cubic lanthanum nitride (100) covered by hexagonal silicon nitride (10$\bar{1}$0) by r2SCAN+rVV10 with HSE06 band edges -> valence-band offset (Si$_3$N$_4$ minus LaN) -1.17 eV, conduction-band offset (Si$_3$N$_4$ minus LaN) 3.98 eV
Cs$_2$(UO$_2$)$_2$(SeO$_4$)$_3$ in No. 113 by r²SCAN -> electron occupation of the 5p subshell per cesium atom 6.0, band center ε_5p − E$_{VBM}$ of occupied Cs states -5.43 eV, electron occupation of the 6d subshell per uranium atom 1.7, band center ε_6d − E$_{VBM}$ of occupied U states -3.21 eV, electron occupation of the 5f subshell per uranium atom 2.6, band center ε_5f − E$_{VBM}$ of occupied U states -1.47 eV
GaAl$_3$O$_6$ in No. 148, for T = 300 K by r²SCAN -> phonon frequency below which 50% of the heat is carried 113 1/cm, phonon frequency below which 90% of the heat is carried 299 1/cm
KBeScS$_3$ in No. 63 by r²SCAN -> cell volume per atom 21.3 A^3/atom
Ba$_2$LuIrO$_6$ in No. 225, platinum substitutional on iridium, 1-in-4 replacement by HSE06 -> total spin moment per cell 7 μ_B, largest single-site spin moment (m$_{max}$) 1.346 μ_B
LaCdSi in No. 109 by PET-OMAD-S (machine-learned potential) -> wavenumber of the lowest-lying optical phonon at the Brillouin zone centre (negative if imaginary) -45.53 1/cm
LuWO4Cl in P-1 by r²SCAN -> cell volume per atom 16.8 A^3/atom
CsRbTcF6 in P-31c, No. 163 by r²SCAN -> c-axis hole effective mass 44 m₀
Li4CdIn3 in P-4m2 by r2SCAN+rVV10, from the Fermi surface -> mean intraband plasma frequency 5.40 eV
Tl2RhW3O12 in C2/m by r²SCAN -> shortest W–O bond length 1.87 angstrom, shortest Rh–O bond length 1.95 angstrom, shortest Tl–O bond length 2.76 angstrom
α-AlAsO$_4$(0001) covered by rhombohedral ZnPdF$_6$(0001) by r2SCAN+rVV10 with HSE06 band edges -> valence-band offset (ZnPdF$_6$ minus AlAsO$_4$) -1.75 eV, conduction-band offset (ZnPdF$_6$ minus AlAsO$_4$) -4.08 eV
Ce$_6$PuCoTl$_2$ in No. 225 by r²SCAN -> size of the spin moment per cerium atom with spin-orbit interaction included 0.26 μ_B, size of the spin moment per cobalt atom with spin-orbit interaction included 0.32 μ_B
3C-germanium carbide by GFN1-xTB (tight binding) -> cell volume per atom 12.4 A^3/atom
Ba$_3$FeSbO$_7$ in No. 107, for T = 300 K by r2SCAN+U -> phonon frequency below which 50% of the heat is carried 59 1/cm, phonon frequency below which 90% of the heat is carried 242 1/cm
alpha-copper(I) gallium oxide by r²SCAN -> specific heat capacity at 300 K 0.470 J/g·K
C$_{24}$H$_{18}$NPS in No. 2 by rVV10 (remark: doubtful) -> directionally averaged hole effective mass (harmonic mean) 4.186 m₀
Ca2MnAlSe5 in Cmc21 by r²SCAN -> J$_s$ 0.22 T, spin polarization P at the Fermi energy 100 %
MgAu$_6$Al$_5$ in No. 65 by r²SCAN -> resistivity–mean free path product along the worst axis 11.3 ×10⁻¹⁶ Ω m²
Ca$_2$TiSnPN$_3$ in No. 6, biaxially strained by +2.4% in the (001) plane, cell otherwise fixed by BLYP (remark: doubtful: the gap is so narrow that the bands may be crossed or inverted) -> calculated band-gap energy 0.08 eV
Sn2GeTeSe3 in P1, P1 order with 42% unlike pairs by HSE06 (remark: doubtful: it includes the strain energy of another functional's geometry) -> total energy with respect to the Cm-ordered phase -5.481 meV atom⁻¹
AlB4As5 in R3m by PBEsol -> bulk modulus B$_0$ 114 GPa
TiNi$_4$Ir in No. 12 by r²SCAN -> bulk modulus B$_0$ 234 GPa
Y$_2$AgZn$_3$ in No. 69 by r²SCAN -> cell volume per atom 20.5 A^3/atom
indium gallium zinc oxide (InGaZnO$_4$) in No. 10, vacant gallium site next to a nitrogen substitutional on oxygen, long-range-ordered alloy by HSE06 (remark: the host may rearrange around N_O–v_Ga(+4); N_O–v_Ga(+4) may not be converged) -> metastable (4+/3+) thermodynamic transition level above the valence band edge 1.88 eV, metastable (4+/3+) thermodynamic transition level below the conduction band edge 1.10 eV